Compound	Space group	Case	Functional	Result
TiCoIrZn	#216	-	r2SCAN	Weiss constant θ -151 K
Ba5Hf4S13	#139	(100)-oriented surface, Ba5Hf4S13 termination above Ba5Hf4S13	r²SCAN+rVV10	occupied surface-state level above the bulk VBM 0.71 eV; mean of the two principal surface stresses (tension positive) 0.9 N/m
GeSiO4	#82	-	r2SCAN	density ρ 2.97 g/cm3; decomposition energy ΔE_d (compound minus competing phases) 52 meV/atom
Fe2Co	#139	(103)-oriented surface	r2SCAN	E_vac − E_F 4.9 eV
Y2Ga4ScAlN8	#38	-	TASK	50th-percentile optical transition energy 7.504 eV
plutonium(III) bromide	#176	-	PBEsol	net magnetization 1.2 μB/atom
Ba2BiSbO6(11-20)/CuAlTe2(110) heterojunction	-	-	r²SCAN+rVV10 with HSE06 band edges	ΔE_v (Ba2BiSbO6 relative to CuAlTe2) -0.59 eV
IrPSe	#31	-	PBEsol	lowest zone-center optical phonon frequency (negative if imaginary) 118.1 cm^-1; mean electronic dielectric constant ε_∞ 16.18; mean phonon thermal conductivity κ_ph at a temperature of 300 K 54.08 W m⁻¹ K⁻¹; mean κ_lat of the monoisotopic crystal at room temperature 56.23 W m⁻¹ K⁻¹; polarization-averaged long-wavelength refractive index 4.023